DFT results

Mo4MnFe3Si4 [Pm] (double counting: fixed, bands: r2scan, kelvin: 600) was studied in r²SCAN+DMFT at 600 K with a fixed double counting, paramagnetic, where its paramagnet's gap by DMFT equals 0.0 eV. Within r²SCAN+DMFT at 600 K with a fixed double counting, paramagnetic, HfFe7Co8 [Pm-3m] (double counting: fixed, bands: r2scan, kelvin: 600) is found to have a paramagnet's gap by DMFT of 0.0 eV, a paramagnet's largest lasting local moment along one axis by DMFT of 2.64 μB and a largest instantaneous local moment along one axis by DMFT of 2.84 μB. Within PBEsol+DMFT at 600 K with a fixed double counting, paramagnetic, Ni5Pd12Zn [Cmmm] is found to have a paramagnet's gap by DMFT of 0.0 eV, a mass enhancement by DMFT of 1.94, an electronic heat capacity coefficient γ by DMFT, per formula unit of 162.0 mJ/(mol K²), a largest instantaneous local moment along one axis by DMFT of 1.08 μB and a paramagnet's largest lasting local moment along one axis by DMFT of 0.68 μB. LaMn2Si2 [I4/mmm] (double counting: fixed, kelvin: 600) was studied in r²SCAN+DMFT at 600 K with a fixed double counting, paramagnetic, where its paramagnet's gap by DMFT equals 0.0 eV, its paramagnet's largest lasting local moment along one axis by DMFT equals 2.66 μB and its largest instantaneous local moment along one axis by DMFT equals 3.08 μB. Within PBEsol+DMFT at 600 K with a fixed double counting, paramagnetic, Cr4CH3 [Pm-3m] (double counting: fixed, bands: pbesol, kelvin: 600) is found to have a paramagnet's gap by DMFT of 0.0 eV, a mass enhancement by DMFT of 1.64, an electronic heat capacity coefficient γ by DMFT, per formula unit of 22.7 mJ/(mol K²), a paramagnet's largest lasting local moment along one axis by DMFT of 0.90 μB and a largest instantaneous local moment along one axis by DMFT of 2.34 μB. Within PBEsol+DMFT at 600 K with a fixed double counting, paramagnetic, V2CoRuAs2 [P21/m] (double counting: fixed, bands: pbesol, kelvin: 600) is found to have a paramagnet's gap by DMFT of 0.0 eV, a mass enhancement by DMFT of 2.16, an electronic heat capacity coefficient γ by DMFT, per formula unit of 46.4 mJ/(mol K²), a paramagnet's largest lasting local moment along one axis by DMFT of 1.15 μB and a largest instantaneous local moment along one axis by DMFT of 2.20 μB. Within PBEsol+DMFT at 600 K with a fixed double counting, paramagnetic, Hf2Zr2Mo3Mn5 [P-6m2] (double counting: fixed, kelvin: 600) is found to have a paramagnet's gap by DMFT of 0.0 eV, a mass enhancement by DMFT of 2.90, an electronic heat capacity coefficient γ by DMFT, per formula unit of 153.6 mJ/(mol K²), a lasting local moment by DMFT of 1.90 μB and an instantaneous local moment by DMFT of 2.76 μB. Within r²SCAN+DMFT at 600 K with a fixed double counting, paramagnetic, Mn2FeRh [F-43m] (double counting: fixed, kelvin: 600) is found to have a paramagnet's gap by DMFT of 0.0 eV, a paramagnet's largest lasting local moment along one axis by DMFT of 3.45 μB and a largest instantaneous local moment along one axis by DMFT of 3.64 μB. Hf3V2C2 [I4/mmm] (double counting: fixed, bands: pbesol, kelvin: 600) was studied in PBEsol+DMFT at 600 K with a fixed double counting, paramagnetic, where its paramagnet's gap by DMFT equals 0.0 eV, its mass enhancement by DMFT equals 1.42, its electronic heat capacity coefficient γ by DMFT, per formula unit equals 25.5 mJ/(mol K²), its paramagnet's largest lasting local moment along one axis by DMFT equals 0.64 μB and its largest instantaneous local moment along one axis by DMFT equals 1.98 μB. Within r²SCAN+DMFT at 600 K with U = 3 eV and a fixed double counting, paramagnetic, CsCl-type TaMo (u: 3.0, double counting: fixed, bands: r2scan, kelvin: 600) is found to have a paramagnet's gap by DMFT of 0.0 eV, a mass enhancement by DMFT of 1.05, an electronic heat capacity coefficient γ by DMFT, per formula unit of 2.6 mJ/(mol K²), a paramagnet's largest lasting local moment along one axis by DMFT of 0.11 μB and a largest instantaneous local moment along one axis by DMFT of 1.707 μB. Within PBEsol+DMFT at 600 K, paramagnetic, Y3NiAlSe7 [P63] (double counting: following, bands: pbesol, kelvin: 600) is found to have a paramagnet's gap by DMFT of 2.17 eV, a paramagnet's largest lasting local moment along one axis by DMFT of 1.77 μB and a largest instantaneous local moment along one axis by DMFT of 1.85 μB. fluorite-type nickel disilicide was studied in PBEsol+DMFT at 600 K with a fixed double counting, paramagnetic, where its paramagnet's gap by DMFT equals 0.0 eV, its mass enhancement by DMFT equals 1.08, its electronic heat capacity coefficient γ by DMFT, per formula unit equals 2.1 mJ/(mol K²), its largest instantaneous local moment along one axis by DMFT equals 0.98 μB and its paramagnet's largest lasting local moment along one axis by DMFT equals 0.02 μB.